Y2MoC2 (space group P4_2/mnm) | r2SCAN | E_above_hull: 6 meV atom⁻¹ | energy of cohesion: 6.25 eV per atom | DOS at the Fermi level: 0.39 per eV per atom | γ_band: 4.60 mJ/(mol K²) | crystal density: 6.08 g/cm^3